| Formula | Symmetry | System | Functional | SCPH vibrational entropy S_vib at 10 K (r2SCAN-corrected potential) [J/(mol K)] |
|---|---|---|---|---|
| Na8Li(CN2)3(N3)3 | Pm-3m | temperature: 10 | self-consistent phonons (a learned potential corrected by r2SCAN, on DFT's structure as the potential relaxed it when warm) | 0 |